When Sc2Mn5 [#8] is calculated with r2SCAN (remark: the magnetic order is undecided), the magnetic moment is 0.00 μB/formula unit.
We ran r2SCAN+rVV10 on GdZnON [#166] and found that its net moment is 0.00 μB/formula unit.
When FeNi4 [C2/m] is calculated with PBE (remark: another spin order may be lower), the net moment per formula unit is 5.09 μB.
We ran r2SCAN+U on LiV2O4 [#10] and found that its net moment per formula unit is 0.00 μB.
We ran r2SCAN+rVV10 on RbYbBr3 [P4/mbm] and found that its total magnetic moment per formula unit is 0.00 μB.
When NaCeBr4 [#12] is calculated with r2SCAN+rVV10, the total spin moment is 1.00 μB per formula unit.
We ran r2SCAN on Sc2HfSe4 [Cmmm] and found that its magnetic moment is 0.00 μB per formula unit.
We ran r2SCAN on Ni2Po2Cl [P3m1] (remark: the magnetic order is undecided) and found that its net moment is 0.74 μB/formula unit.
When scheelite-type KIO4 is calculated with r2SCAN, the total magnetic moment is 0.00 μB per formula unit.
We ran PBE on U4As3 [I-43d] and found that its net magnetic moment is 10.73 μB/formula unit.
We ran r2SCAN on CsTi3O3 [#12] and found that its net moment per formula unit is 0.00 μB.
When Fe3Co4PtPd4 [#25] is calculated with PBEsol (remark: another spin order may be lower), the magnetic moment is 17.23 μB per formula unit.
We ran r2SCAN on Li3Ta12O31 [#6] and found that its magnetic moment is 0.00 μB/formula unit.
We ran HSEsol on Ba7ZnAs16S32 [#1] and found that its total magnetic moment is 0.00 μB per formula unit.
When Mn2Ge [P63/mmc] is calculated with MS1 (remark: other calculations of this phase find no net moment), the magnetic moment is 6.08 μB per formula unit.
When NaTeO3F [#14] is calculated with r2SCAN+rVV10, the magnetic moment is 0.00 μB per formula unit.
When L10-ordered MnGa is calculated with PBE (remark: other calculations of this phase find no net moment), the net moment per formula unit is 2.51 μB.
We ran rSCAN on TiCrN2 [#156] (remark: another spin order may be lower) and found that its net magnetic moment is 2.33 μB/formula unit.
When Re3CoOs [#63] is calculated with r2SCAN, the total magnetic moment per formula unit is 0.00 μB.
We ran r2SCAN on NiPd3Si4 [#26] and found that its net moment is 0.00 μB/formula unit.
When RbDySe4 [#125] is calculated with r2SCAN+rVV10 (remark: 4f moments left out), the magnetic moment per formula unit is 0.00 μB.
We ran LDA on NaLa2RuO6 [#12] (remark: not the ground state) and found that its net magnetic moment is 3.0 μB per formula unit.
We ran r2SCAN on NbPd15Se32 [#1] and found that its total magnetic moment per formula unit is 0.00 μB.
When Sr3Mn2P2F4 [#139] is calculated with r2SCAN, the total magnetic moment is 0.00 μB/formula unit.
We ran PBEsol on C14 Laves phase NbFe2 [P63/mmc] and found that its total magnetic moment per formula unit is 2.09 μB.
When NbPd7 [#65] is calculated with r2SCAN, the net moment per formula unit is 0.00 μB.
We ran LDA on ScCo2Pb [Fm-3m] (remark: another spin order may be lower) and found that its magnetic moment per formula unit is 1.05 μB.
When Rb2MoH4Br2 [#139] is calculated with BEEF-vdW (remark: another spin order may be lower), the total spin moment is 2.00 μB/formula unit.
When MgAuGa [#189] is calculated with r2SCAN, the magnetic moment is 0.00 μB per formula unit.
When CsTlLu2Se4 [P2/m] is calculated with HSEsol, the net magnetic moment is 0.00 μB per formula unit.
We ran r2SCAN on BiMgSiS4 [#126] and found that its total magnetic moment is 0.00 μB per formula unit.
When LaCuO3 [#62] is calculated with r2SCAN+U, the total spin moment per formula unit is 0.00 μB.